Formula; Symmetry; Case; Functional; Remark; Result
Ge₆Ru₇U₄; Im3̄m; -; r2SCAN; -; "crystallographic density Dx 12.00 g cm⁻³; decomposition energy (negative if stable) -45 meV per atom; cohesive energy 5.83 eV per atom; total DOS at the Fermi energy 1.12 per eV per atom"
Ba₂GaGeN; P2₁/m; electrons in the conduction band; r²SCAN + SOC; The undoped crystal's own electrons and holes change the coefficient by 10 μV/K or more up to 10¹⁹ per cm³ at 300 K, up to 10²⁰ at 600 K and up to 10²⁰ at 900 K, and the second set's often at heavier doping and lower temperature too. Those values, of which some even have their sign reversed, hang on the gap, and on giving electrons and holes the same relaxation time. r2SCAN usually makes a gap too narrow. HSE06 gives these bands a gap of 0.37 eV; "Seebeck coefficient (1e+18 cm⁻³ doping, 300 K) 71 μV K⁻¹; Seebeck coefficient (1e+19 cm⁻³ doping, 300 K) -207 μV K⁻¹; Seebeck coefficient (1e+20 cm⁻³ doping, 300 K) -118 μV K⁻¹; Seebeck coefficient (1e+21 cm⁻³ doping, 300 K) -29 μV K⁻¹"